Simulation summary

Tl2Au2ThTe4 [C2/m] / r²SCAN+rVV10 / energy above hull (E_hull): 36 meV/atom / energy of cohesion: 3.80 eV per atom / volumetric mass density: 9.23 g/cm³ / heat of formation with spin-orbit effects included: -0.576 eV per atom
InSiTe3 [R-3] / HSE06 / calculated bandgap: 1.33 eV
CeSe2Cl2 [C2/m] / HSE06 / calculated smallest direct band-gap energy Eg,dir: 1.33 eV / calculated Eg^SOC: 1.18 eV
HgCd3S2Se2 [R3m] / PBEsol / heat of formation: -0.50 eV per atom